BaGdAgPo3 (Cmcm) | r2SCAN+rVV10 | magnetic moment per formula unit: 0.00 μB
Ti2RuIrO8 (Cmm2) | revTPSS (remark: another spin order may be lower) | total spin moment: 1.04 μB per formula unit
Mg4TeSe2S (P-4m2) | r2SCAN+rVV10 | total spin moment: 0.00 μB/formula unit
Pt4CoCu3O8 (R-3m) | DFT-HSE06 (remark: doubtful) | total spin moment: 0.18 μB per formula unit
MgSi (P2_1/m) | DFT-PBEsol | net moment: 0.00 μB/formula unit
Hg3S2Cl2 (C2/m) | DFT-r2SCAN | total magnetic moment per formula unit: 0.00 μB
Mn2Fe5CoB4 (Pm) | DFT (LDA) (remark: doubtful; another spin order may be lower) | net moment: 6.71 μB/formula unit
HoSb2O4I (P4/mmm) | DD-PBE0 (remark: another spin order may be lower) | total spin moment per formula unit: 4.0 μB
Nb2VN3 (P6_3/mmc) | DFT-r2SCAN | total spin moment: 0.00 μB per formula unit
FeNiSb (P-62m) | DFT-PBEsol | magnetic moment: 2.48 μB/formula unit
Cu2ZnSnTe2Se2 (C2) | r2SCAN+rVV10 | total magnetic moment: 0.00 μB/formula unit
RePN4 (R-3m) | r2SCAN+rVV10 | net moment: 0.00 μB/formula unit
KCaF3 (P4/mmm) | DFT-r2SCAN | total spin moment: 0.00 μB/formula unit
CoNi2 (Cmcm) | DFT-r2SCAN | net magnetic moment: 3.30 μB per formula unit
CuZn2P2O8 (P-1) | BEEF-vdW (remark: other calculations of this phase find no net moment) | total spin moment: 1.00 μB per formula unit
Sr5ZrTi4O15 (R-3m) | r2SCAN+rVV10 | magnetic moment per formula unit: 0.00 μB
Ti2NiB3 (Cmcm) | DFT-r2SCAN | magnetic moment per formula unit: 0.00 μB
CsFeSe2 (C2/m) | r2SCAN+rVV10 | net magnetic moment: 0.00 μB/formula unit
Ni3Pd (P-6m2) | PW91 (remark: another spin order may be lower) | total magnetic moment per formula unit: 2.36 μB
Heusler Ni2MnIn | DFT-r2SCAN | magnetic moment: 4.9 μB per formula unit
BeCdSi2As4 (I-4) | r2SCANh | total spin moment per formula unit: 0.00 μB
WFeNi6 (P4/mmm) | SCAN+rVV10 (remark: another spin order may be lower) | magnetic moment per formula unit: 5.34 μB
RhIr3Al4 (P4/mmm) | DFT-r2SCAN | net moment per formula unit: 0.00 μB
Y3AlO6 (P2_1/c) | DFT-r2SCAN | net magnetic moment per formula unit: 0.00 μB
Zr4N (Cmce) | r2SCAN+rVV10 | total magnetic moment: 0.00 μB/formula unit
Sr2RuNbO6 (P-62c) | DFT-r2SCAN | total spin moment per formula unit: 0.00 μB
GaC3N5 (Pm) | r2SCAN+rVV10 | net moment: 0.00 μB/formula unit
Sr4Ca2CuNi4O15 (C2) | DFT-r2SCAN (remark: the magnetic order is undecided) | net magnetic moment per formula unit: 1.00 μB
Mn2O3 (Ia-3) | LAK | total magnetic moment: 8.0 μB per formula unit
GdSc4 (I4/mmm) | PBEsol+SOC | magnetic moment: 0.00 μB/formula unit
Ra2SrP2 (P-3m1) | HSEsol | net magnetic moment: 0.00 μB per formula unit
Heusler Co2TiSn (Fm-3m) | DFT-PBE | total magnetic moment: 2.0 μB per formula unit